| crystal | symmetry | functional | result | observed |
|---|---|---|---|---|
| TaSrNO2 | I4cm | PET-OMAD-S (machine-learned potential) | atomic volume 13 Å³ per atom | - |
| ordered Sn0.25Si0.25Ge0.5 | P3m1 | r2SCAN | a 4.109 angstrom; c-axis length 6.821 angstrom; density 4.861 g/cm³; avg. NN distance rNN 2.499 angstrom; minimum first-shell distance around Ge 2.467 angstrom; distance from Ge to its farthest first-shell neighbor 2.575 angstrom | - |
| beta-tungsten oxide (W10O29) | - | RPBE | net spin moment 0.0 Bohr magnetons per atom | - |
| NpBaKS4 | I4mm | r2SCAN+rVV10 | barycentre of the filled part of the Np 5f band referenced to the valence band edge Ev -1.26 eV; S 3p orbital occupancy per atom 4.7; barycentre of the filled part of the S 3p band referenced to the valence band edge Ev -2.04 eV | - |
| RbKZrBr6 | P-31c | r2SCAN+rVV10 | E_f -1.8 eV/atom | - |
| GdIG (Fe5Gd3O12) | - | r2SCAN+U | net magnetization 0.77 T | saturation magnetisation 0.729 T (garnet, 0 K) |
| Ga3Pt4Ba2Sb | P-4m2 | r2SCAN | real dielectric function ε1(633 nm) -9.7; imaginary relative permittivity (2nk) at 633 nm 17 | - |
| Zn2MgO3 | Imm2 | r2SCAN | r2SCAN-BTE κl ∥ a at 300 K 39.60 W/(m K); b-axis κl at T = 300 K obtained by solving the BTE with the r²SCAN functional 29.00 W/(m K); lattice thermal conductivity along the c axis at 300 K (BTE, r2SCAN) 32.46 W/(m K); Λ50 at 300 K (phonon BTE, r2SCAN) 118.9 nm; average lattice thermal conductivity κL at 300 K without isotope scattering (Boltzmann transport equation, r2SCAN) 36.29 W/(m K); τ_4ph⁻¹/τ_tot⁻¹ for heat-carrying modes (r2SCAN-BTE, T = 300 K) 7.3 % | - |